1. SrCaSi (space group P4/nmm, #129): r2SCAN band gap pressure coefficient -23.0 meV/GPa, calculated band-gap deformation potential dE_g/d ln V 0.79 eV, calculated hydrostatic deformation potential of the lowest direct gap (dE/d ln V) 2.05 eV, inverse volume compressibility 34.4 GPa
2. Sr2YGaTe5 (space group Cmc2_1, #36): r2SCAN+rVV10 band gap pressure coefficient -28.9 meV/GPa, calculated band-gap deformation potential dE_g/d ln V 1.01 eV, calculated hydrostatic deformation potential of the lowest direct gap (dE/d ln V) 1.01 eV, inverse volume compressibility 35.0 GPa